Simulation summary

* KVOCl4 (C2): r²SCAN+rVV10 formation energy per atom -1.89 eV per atom
* tetragonal VNi₂Ga (P4/mmm, no. 123): vdW-DF-C09 formation energy per atom -0.26 eV per atom
* tetragonal Na₂Ti₂Sb₂O (I4/mmm, no. 139): GGA-PBEsol formation energy per atom -1.12 eV per atom
* Ag2MnPuO6 (P-1): r²SCAN+U formation energy per atom -1.55 eV per atom